Computed values

r²SCAN+U predicts that Fe3Te3O9(TeO3) (space group P21/c) has an effective electron mass along a* of 17 m_0 and an electron mass parallel to the c-axis of 39 m_0.
r2SCAN predicts that shortite Na2Ca2C3O9 has an electron effective mass m_e* along the b direction of 0.74 m_0, an electron mass parallel to the c-axis of 0.75 m_0 and an electron effective mass along the a axis of 0.81 m_0.
r²SCAN+rVV10 predicts that In2Cd3F8 (space group C2/m) has an electron effective mass m* along a direction tilted 10° from the reciprocal axis a* of 0.35 m_0, an electron effective mass in a direction tilted 10 degrees from the c axis of 0.83 m_0 and an electron effective mass m_e* along the b direction of 1.3 m_0.
r2SCAN predicts that orthorhombic TiEu2O5 has an electron effective mass m_e* along the b direction of 19 m_0 and an electron mass parallel to the c-axis of 29 m_0.
r²SCAN+rVV10 gives BaSb (space group P-62m) an electron mass m* in the basal (ab) plane of 1.7 m_0 and an electron mass parallel to the c-axis of 0.081 m_0.
r²SCAN+rVV10 gives TiRb3Se3 (space group C2/m) an effective electron mass at 3° to the [101] direction of 0.76 m_0, an electron effective mass m_e* along the b direction of 1.1 m_0 and an electron effective mass along [10−1] of 3.5 m_0.
r2SCAN predicts that RbCu3S2 (space group C2/m) has an out-of-plane (⊥ ab) electron effective mass m* of 0.28 m_0, an electron effective mass m_e* along the b direction of 0.32 m_0 and an electron effective mass along the a axis of 0.33 m_0.
r²SCAN+rVV10 predicts that Ag2BaSiSe3S (space group P1) has an effective electron mass at 3° to the [101] direction of 0.17 m_0, an effective electron mass at 3° to the [011] direction of 0.25 m_0 and an effective electron mass at 5° to the [110] direction of 0.39 m_0.
r²SCAN+rVV10 gives Y2LaCs3S6 (space group C2/m) an electron effective mass m_e* at 6° from the (001) normal of 0.59 m_0 and an effective mass of electrons in the plane perpendicular to that direction of 0.50 m_0.
r²SCAN+rVV10 predicts that TiMnCs2S4 (space group Fddd) has an electron effective mass along the a axis of 1.2 m_0 and an electron effective mass m_e* along the b direction of 3.7 m_0.
r2SCAN predicts that CsClF4 (space group I4/mcm) has an electron mass m* in the basal (ab) plane of 2.4 m_0 and an electron mass parallel to the c-axis of 2.2 m_0.
r2SCAN predicts that Sr5ZrTi4O15 (space group R-3m) has an electron mass m* in the basal (ab) plane of 0.78 m_0 and an electron mass parallel to the c-axis of 0.81 m_0.
r2SCAN predicts that MgBa3Si2O8 (space group P-3) has an electron mass m* in the basal (ab) plane of 1.1 m_0 and an electron mass parallel to the c-axis of 1.2 m_0.
r²SCAN+rVV10 gives Tl2HI2 (space group C2/m) an effective electron mass at 6° to the [101] direction of 0.35 m_0, an electron effective mass m_e* along the b direction of 0.39 m_0 and an effective electron mass at 21° to the [10−1] direction of 1.3 m_0.
r²SCAN+rVV10 gives BeAsBr (space group Cmcm) an electron mass parallel to the c-axis of 0.12 m_0, an electron effective mass along the a axis of 0.81 m_0 and an electron effective mass m_e* along the b direction of 0.87 m_0.
r2SCAN predicts that Na2Si2S5 (space group Cmcm) has an electron mass parallel to the c-axis of 0.61 m_0, an electron effective mass along the a axis of 2.0 m_0 and an electron effective mass m_e* along the b direction of 2.1 m_0.